At the r2SCAN meta-GGA level, La₂Nb₂O₅S₂ in I4/mmm shows an elastic constant (C11) of 261 GPa, an elastic constant (C12) of 102 GPa, an elastic constant (C13) of 74.6 GPa, an elastic constant (C33) of 182 GPa, an elastic constant (C44) of 33.6 GPa and an elastic constant (C66) of 78.2 GPa.
According to r2SCAN-L, Na2MnSnO4 in P2/m (no spin) (remark: doubtful: it includes the strain energy of another functional's geometry) has an energy relative to the ferromagnetic start of 1715 meV per Mn atom.
At the r2SCAN meta-GGA level, GeNiP₃ in Cc shows an elastic constant (C44) of 57.8 GPa, an elastic constant (C55) of 69.4 GPa, an elastic constant (C66) of 65.5 GPa, an elastic constant (C15) of 17.3 GPa, an elastic constant (C25) of -2.2 GPa and an elastic constant (C35) of 6.9 GPa.
According to r2SCAN+rVV10, Cmcm CaAg(010) on P-3m1 La2O3(01-11) has a shortest distance across of 2.27 Å and an interface dipole of 1.11 eV.
According to r2SCAN meta-GGA, SrNbO3 in Imma has a unscreened plasma energy of free electrons of 4.69 eV, a lowest plasmon of 2.22 eV, a width of clear window above plasmon of 2.75 eV, a plasmonic quality −ε1/ε2 at 633 nm of 3.2, a sunlight absorbed by an opaque piece of 37 % and a daylight through a 10 nm film of 96 %.
According to r2SCAN meta-GGA, the Zn–C complex (Zn(Al)–C(Al)) in sapphire (alumina) (remark: C_Al–Zn_Al(-3) has rearranged away from the named sites; the host may rearrange around C_Al–Zn_Al(-3); C_Al–Zn_Al(-6) has rearranged away from the named sites; the host may rearrange around C_Al–Zn_Al(-6); C_Al–Zn_Al(-6) may not be converged) has a transition level above valence band (-3/-6) of 5.98 eV.
At the r2SCAN meta-GGA level, AgF₇In₂ in R-3m shows a distance to the next valence band of 0.00 eV.
According to r2SCAN+rVV10, a neutral vacancy on the S sublattice (V(S)) in 2H-tungsten disulfide in P6₃/mmc (S-rich) has a unrelaxed formation energy of 3.48 eV and a change of net moment of 0.0 μB.
According to r2SCAN meta-GGA, LiNbO3-type zinc metastannate in R3c has a mean linear thermal expansion at 300 K of 7.3 ppm/K, a mean linear thermal expansion from 300 to 1000 K of 8.7 ppm/K, a fully quasi harmonic thermal expansion at 300 K of 7.5 ppm/K, a mean Gruneisen parameter at 300 K of 1.44, a thermal pressure at 300 K of 4.1 MPa/K and a zero point swelling of 0.69 % of volume.
According to r2SCAN meta-GGA, In12Ga4Rh2O15 in Pmn21 has a volume of 15 Å³/atom.
According to HSE06 hybrid DFT, the (210) surface of RbMnCl3 in Pm-3m (ending in half a plane of RbCl over MnCl2, from the bulk band edges) has a surface electron affinity of 2.3 eV.
At the HSEsol level, BeCd₁₅Mg₈S₈Se₁₆ in P1 shows a calculated band gap of 2.4 eV.
According to r2SCAN with HSE06 band edges, a C-for-P substitution (C(P)) in CuIn₂PS₂ in I-4m2 has a transition level above valence band (0/-1) of 0.05 eV and a transition level below conduction band (0/-1) of 0.93 eV.
According to HSE06 hybrid DFT, a F-for-Se substitution (F(Se)) in Cu₂MgS₃SeSi in Cm has a transition level above valence band (+1/-1) of 1.70 eV and a transition level below conduction band (+1/-1) of 0.99 eV.
At the r2SCAN meta-GGA level, CaU2O6 in P-3m1 shows a volume of 13 Å³/atom.
According to r2SCAN+U, FeO₄VZn in C2/m has a mean Bader charge (Zn) of 1.35 e, a mean Bader charge (Fe) of 1.89 e, a mean Bader charge (V) of 1.96 e and a mean Bader charge (O) of -1.30 e.
At the PET-OMat-S+D3(BJ) (machine-learned potential) level, BaBF5 in Pmn21 (+1.5% biaxial strain in the (001) plane, other dimensions held) shows an energy relative to the unstrained cell of 1.994 meV/atom and a mean in-plane stress, positive in tension of 1.457 GPa.
According to r2SCAN meta-GGA, CoGa₃Y₂ in Cm has an electrons per atom (filled shells, Y 4d) of 2.1, a band centre from the Fermi level (filled shells, Y 4d) of -2.25 eV, an electrons per atom (filled shells, Co 3d) of 7.7, a band centre from the Fermi level (filled shells, Co 3d) of -2.16 eV, an electrons per atom (filled shells, Ga 4s) of 1.1 and a band centre from the Fermi level (filled shells, Ga 4s) of -6.69 eV.
According to r2SCAN meta-GGA, BHf₂In in P6₃/mmc has a states at the Fermi level per eV per atom of its element (Hf 5d) of 0.66, a states at the Fermi level per eV per atom of its element (In 5s) of 0.041, a states at the Fermi level per eV per atom of its element (In 5p) of 0.36 and a states at the Fermi level per eV per atom of its element (B 2p) of 0.14.
According to r2SCAN meta-GGA, NbTa₄Ti₂ in P-1 has an interband ε2 (3 eV) of 15 and an interband ε2 (5 eV) of 16.
According to r2SCAN+rVV10, CsI₆KTc in P312 has an energy above hull of 126 meV/atom, a cohesive energy of 2.72 eV/atom, a density of 3.89 g/cm³ and a formation energy with spin-orbit coupling of -0.813 eV/atom.
According to WC, MgO₂Zn in R3m (-1% biaxial strain in the (0001) plane) has a mean electron effective mass of 0.24 m_e.
At the HSE06 hybrid DFT level, interstitial Mn in 4H-SiC in P63mc shows a zero phonon line (electron capture at charge +2) of 2.28 eV, a relaxation energy (electron capture at charge +2) of 0.33 eV, a mean phonon energy (electron capture at charge +2) of 96 meV and an emission peak if radiative (electron capture at charge +2) of 1.94 eV.
According to r2SCAN meta-GGA, β-germanium nitride in P6₃/m has an elastic constant (C11) of 319 GPa, an elastic constant (C12) of 164 GPa, an elastic constant (C13) of 97.4 GPa, an elastic constant (C33) of 436 GPa and an elastic constant (C44) of 72.4 GPa.